{"compound": "Zr3Co3Zn2Hg", "space_group": "Amm2", "system": "-1.5% biaxial strain in the (001) plane", "method": "HSE06 hybrid DFT", "N(E) within ~0.4 eV of E_F [states/eV per atom]": 0.402, "degree of spin polarisation around E_F [%]": 12.81, "maximum site-projected spin moment [Bohr magnetons]": 1.788}
{"compound": "TaMo3S7Se", "space_group": "P3m1", "system": "neutral Se-on-S antisite (site 3 of 7), 48-atom cell", "method": "optB88-vdW", "N(E) within ~0.4 eV of E_F [states/eV per atom]": 0.194}
{"compound": "Sr3Sn4Sb", "space_group": "I4/mcm", "system": "La_Sr (11-fold site), 1 in 12", "method": "WC", "N(E) within ~0.4 eV of E_F [states/eV per atom]": 0.441}
{"compound": "WSn2", "space_group": "Fddd", "method": "r2SCAN meta-GGA", "remark": "doubtful: the average over energy may be far from the value at the Fermi level itself, and can even change the other way", "N(E) within ~0.4 eV of E_F [states/eV per atom]": 0.405}
{"compound": "V10Ru", "space_group": "C2/m", "system": "+1% biaxial strain in the (001) plane", "method": "r2SCAN meta-GGA", "N(E) within ~0.4 eV of E_F [states/eV per atom]": 1.237, "elastic strain energy [meV atom⁻¹]": 1.335, "average in-plane normal stress (+ tensile, − compressive) [GPa]": 1.481}
{"compound": "fluorite-type Al2Pt", "space_group": "Fm-3m", "system": "Bi incorporated on the Al sublattice, 1 out of 16", "method": "vdW-DF-C09", "N(E) within ~0.4 eV of E_F [states/eV per atom]": 0.384}
{"compound": "RhCo5Al6", "space_group": "P4/mmm", "method": "r2SCAN meta-GGA", "N(E) within ~0.4 eV of E_F [states/eV per atom]": 0.444}
{"compound": "platinum triiodide", "space_group": "P321", "method": "DFT-LDA", "remark": "doubtful: it relaxed to a cell whose proportions differ from the given one's by over 8%", "N(E) within ~0.4 eV of E_F [states/eV per atom]": 0.763}
{"compound": "Pt2Pd2Zn", "space_group": "C2/m", "method": "DFT-LDA", "N(E) within ~0.4 eV of E_F [states/eV per atom]": 1.012}
{"compound": "Lu10CuAu", "space_group": "I4/mmm", "system": "+2.4% uniaxial strain along [001], other dimensions held", "method": "HSE06 hybrid DFT", "N(E) within ~0.4 eV of E_F [states/eV per atom]": 0.987, "elastic strain energy [meV atom⁻¹]": 3.721, "stress along the uniaxial loading direction (positive for tension) [GPa]": 1.587}
{"compound": "TaCuGe", "space_group": "Pnma", "method": "HSE06 hybrid DFT", "N(E) within ~0.4 eV of E_F [states/eV per atom]": 0.153}
{"compound": "VTi2Si3C6", "space_group": "P3m1", "system": "at 4 GPa", "method": "TASK", "N(E) within ~0.4 eV of E_F [states/eV per atom]": 0.259}
{"compound": "BaMg4In8", "space_group": "C2/m", "system": "v_Mg[0], 26-atom cell", "method": "HSE06 hybrid DFT", "N(E) within ~0.4 eV of E_F [states/eV per atom]": 0.384}
{"compound": "SnGe7", "space_group": "Imm2", "system": "neutral Ge-on-Sn antisite, 32-atom cell", "method": "HSE06 hybrid DFT", "N(E) within ~0.4 eV of E_F [states/eV per atom]": 0.029}
{"compound": "WAl3", "space_group": "C2/m", "method": "r2SCAN+SOC", "N(E) within ~0.4 eV of E_F [states/eV per atom]": 0.164}
{"compound": "BaMnRhP2", "space_group": "I-4m2", "method": "r2SCAN meta-GGA", "N(E) within ~0.4 eV of E_F [states/eV per atom]": 0.538}
{"compound": "MnFe5Ni2", "space_group": "P4/mmm", "method": "DFT (PBEsol)", "N(E) within ~0.4 eV of E_F [states/eV per atom]": 1.403, "degree of spin polarisation around E_F [%]": -21.94, "maximum site-projected spin moment [Bohr magnetons]": 2.432, "energy relative to the I4/mmm ordering [meV atom⁻¹]": 2.504}
{"compound": "IrCo6", "space_group": "P-6m2", "method": "r2SCAN meta-GGA", "N(E) within ~0.4 eV of E_F [states/eV per atom]": 0.882, "degree of spin polarisation around E_F [%]": -51.86, "maximum site-projected spin moment [Bohr magnetons]": 1.901}
{"compound": "Sn2Pt3SSe9", "space_group": "P3m1", "method": "rVV10", "N(E) within ~0.4 eV of E_F [states/eV per atom]": 0.223}
{"compound": "HfRu2Cu", "space_group": "P4/mmm", "method": "DFT (PBEsol)", "N(E) within ~0.4 eV of E_F [states/eV per atom]": 1.052}
{"compound": "Sc2PdCu", "space_group": "P4/mmm", "method": "r2SCAN meta-GGA", "N(E) within ~0.4 eV of E_F [states/eV per atom]": 0.690}
{"compound": "PdNi2Ge2", "space_group": "P1", "system": "Au_Pd (12-fold site), 1 in 6", "method": "WC", "N(E) within ~0.4 eV of E_F [states/eV per atom]": 0.444}
{"compound": "Sc2TiPd3", "space_group": "P2/m", "method": "r2SCAN meta-GGA", "N(E) within ~0.4 eV of E_F [states/eV per atom]": 0.834}
{"compound": "Ba3Hf2BiO9", "space_group": "P-3", "system": "Sr_Ba (site 2 of 2), 1 in 9", "method": "r2SCAN meta-GGA", "remark": "doubtful: the average over energy may be far from the value at the Fermi level itself, and can even change the other way", "N(E) within ~0.4 eV of E_F [states/eV per atom]": 0.181}
{"compound": "Hf2S3", "space_group": "R-3", "method": "r2SCAN meta-GGA", "N(E) within ~0.4 eV of E_F [states/eV per atom]": 0.363}
{"compound": "Bi5S8", "space_group": "F-43m", "method": "HSE12", "N(E) within ~0.4 eV of E_F [states/eV per atom]": 0.210}
{"compound": "Sr2MgIn2", "space_group": "P4/mbm", "method": "HSE03", "N(E) within ~0.4 eV of E_F [states/eV per atom]": 0.694}
{"compound": "TaW3Se5Te3", "space_group": "P3m1", "system": "neutral Se interstitial, 48-atom cell", "method": "r2SCAN meta-GGA", "remark": "doubtful: the cells may differ in a second way, such as a distortion that only some of them made, so their differences needn't come from the stated change", "N(E) within ~0.4 eV of E_F [states/eV per atom]": 0.348}
{"compound": "TaTiMn4Al2", "space_group": "P4/mmm", "method": "r2SCAN meta-GGA", "remark": "doubtful", "N(E) within ~0.4 eV of E_F [states/eV per atom]": 0.680, "degree of spin polarisation around E_F [%]": -16.78, "maximum site-projected spin moment [Bohr magnetons]": 3.094, "E_mix (ref. TiMn2Al and TaMn2Al, both Fm-3m) [meV atom⁻¹]": -2.157}
{"compound": "Zr5Sb3Se", "space_group": "P63/mcm", "method": "DFT (PBEsol)", "N(E) within ~0.4 eV of E_F [states/eV per atom]": 0.580}
{"compound": "Nb2SSeTe2", "space_group": "P3m1", "system": "P3m1 order with 10% unlike pairs", "method": "r2SCAN+rVV10", "N(E) within ~0.4 eV of E_F [states/eV per atom]": 0.678, "energy relative to the P3m1 ordering with 0% unlike pairs [meV atom⁻¹]": -3.526}
{"compound": "Ta6W5Al", "space_group": "Immm", "method": "HISS", "N(E) within ~0.4 eV of E_F [states/eV per atom]": 0.582}